compound; symmetry; functional; result
Pd2PtZr; P4/mmm; MACE-MPA-0 (machine-learned potential); "conventional cell volume (4 atoms) 65.91 Å³; volume per atom 16.48 Å³"
SSc2Y; R-3m; DFT (r2SCAN); conventional cell volume (hexagonal axes, Z = 3) 288.2 Å³
SrBe2N2; I4/mcm; LAK; "conventional cell volume 241.1 Å³; number of atoms in the cell 20"
Hg5S2Se2Te; R3m; DFT (LDA); "conventional cell volume (hexagonal axes) 835.2 Å³; number of formula units Z 3; volume per atom 27.84 Å³"
CoPdSe2Te2; P2/m; DFT (LDA); conventional cell volume (6 atoms) 123.6 Å³
LiBeAs; P63mc; DFT-PBEsol; conventional cell volume (Z = 2) 79.12 Å³
Ge2PtS4Se2; P-3m1; rev-vdW-DF2; "conventional cell volume 182.5 Å³; number of atoms in the cell 9"
AuNb2Ta2; C2/m; DFT-PBEsol; conventional cell volume (10 atoms) 174.9 Å³
CrMn5O24P6; P1; r2SCAN+U; "conventional cell volume (Z = 1) 428.4 Å³; volume per atom 11.90 Å³"
AsBaFe2P; I4mm; DFT-PBEsol; "conventional cell volume 180.1 Å³; number of formula units Z 2; volume per atom 18.01 Å³"
LaSn2; Cmmm; DFT-PBEsol; conventional cell volume (12 atoms) 333.3 Å³
C2CrMo3N2; P-6m2; vdW-DF3-opt2; "conventional cell volume (Z = 1) 77.44 Å³; volume per atom 9.680 Å³"